Calculated properties

When Zn2Cu [#129] (-3.6% biaxial strain in (001), no Poisson relaxation) is calculated with DFT (r2SCAN), the minimum optical phonon frequency ω_min at the Γ point (imaginary modes negative) is 95.33 cm⁻¹.
We ran r2SCANh on fluorite zirconium oxide and found that its formation energy per atom is -3.73 eV atom⁻¹. Experimentally, ZrO2 (phase not stated) has a formation enthalpy of -1100.6 kJ/mol (298 K).